Calculated properties

Q: What does SevenNet-l3i5 (machine-learned potential) give for TaTl2RbO4 (#8)?
A: The volume of the conventional unit cell is 382.7 Å³ and the number of atoms in the cell is 16.

Q: What does r2SCAN+rVV10 give for FrSb3F10 (#8)?
A: The volume of the conventional unit cell is 533.4 Å³ and the number of formula units Z is 2.

Task: estimate the DFT (PBEsol) result for In6P5As (C222).
Answer: volume of the conventional unit cell 619.9 Å³, number of atoms in the cell 24 and volume per atom 25.83 Å³

Task: estimate the DFT (PBEsol) result for CaMgZn2Al (I-4m2).
Answer: volume of the conventional unit cell (10 atoms) 202.4 Å³

Q: What does HSE06 hybrid DFT give for alpha-quartz-type iron phosphate?
A: The volume of the conventional unit cell is 263.0 Å³ and the number of atoms in the cell is 18.

Task: estimate the PET-OMat-S (machine-learned potential) result for Cd4PbSe5 (#160).
Answer: volume of the conventional unit cell (hexagonal axes) 953.3 Å³, number of atoms in the cell 30 and volume per atom 31.78 Å³

Task: estimate the r2SCAN meta-GGA result for Cu5Ni6Rh (#71) (remark: doubtful).
Answer: volume of the conventional unit cell (24 atoms) 268.1 Å³

Task: estimate the DFT-LDA result for In2Ba3O5F2 (#139).
Answer: volume of the conventional unit cell (Z = 2) 386.2 Å³

Task: estimate the r2SCAN meta-GGA result for Sc3O (#182).
Answer: volume of the conventional unit cell (Z = 2) 142.2 Å³

Task: estimate the EAM (force field) result for L10 PtPd (#123).
Answer: volume of the conventional unit cell 29.49 Å³, number of formula units Z 1 and volume per atom 14.75 Å³

Q: What does DFT (PBEsol) give for CaTl2F4 (#139)?
A: The volume of the conventional unit cell (14 atoms) is 265.8 Å³.

Q: What does rev-vdW-DF2 give for CdGa2I2Br6 (P-3)?
A: The volume of the conventional unit cell is 394.5 Å³ and the number of formula units Z is 1.

Q: What does DFT (PBEsol) give for Cd5S2SeTe2 (#8)?
A: The volume of the conventional unit cell is 579.0 Å³, the number of formula units Z is 2 and the volume per atom is 28.95 Å³.

Task: estimate the DFT (PBEsol) result for ZnCN2 (zinc cyanamide) (#166).
Answer: volume of the conventional unit cell (hexagonal axes, 12 atoms) 126.1 Å³ and volume per atom 10.51 Å³

Task: estimate the r2SCAN+SOC result for Ca2La2Pd2CuAg (Cm).
Answer: volume of the conventional unit cell (Z = 2) 405.1 Å³

Q: What does revTPSS give for SnHfO4 (#119)?
A: The volume of the conventional unit cell is 168.6 Å³, the number of atoms in the cell is 12 and the volume per atom is 14.05 Å³.

Task: estimate the r2SCAN meta-GGA result for Sc2Pt2O7 (#227).
Answer: volume of the conventional unit cell (88 atoms) 958.3 Å³ and volume per atom 10.89 Å³

Q: What does DFT (PBE) give for Sn7C3Ge4 (#160)?
A: The volume of the conventional unit cell (hexagonal axes, 42 atoms) is 999.4 Å³.

Q: What does optB88-vdW give for ordered W0.5Mo0.5S2 (#187)?
A: The volume of the conventional unit cell (6 atoms) is 110.4 Å³.

Task: estimate the rev-vdW-DF2 result for NbPtS2Se2 (Pm).
Answer: volume of the conventional unit cell (Z = 1) 122.4 Å³ and volume per atom 20.40 Å³

Q: What does optPBE-vdW give for Sc3AgGa2 (P4/mmm)?
A: The volume of the conventional unit cell (6 atoms) is 116.6 Å³.

Task: estimate the r2SCAN+SOC result for AuTi2 (#139).
Answer: volume of the conventional unit cell 101.5 Å³, number of formula units Z 2 and volume per atom 16.92 Å³

Q: What does DFT (PBE) give for SnGe5Se2Te4 (#8)?
A: The volume of the conventional unit cell is 657.0 Å³, the number of atoms in the cell is 24 and the volume per atom is 27.37 Å³.

Q: What does AM05 give for PtAuRuTi (#47)?
A: The volume of the conventional unit cell is 58.96 Å³ and the number of formula units Z is 1.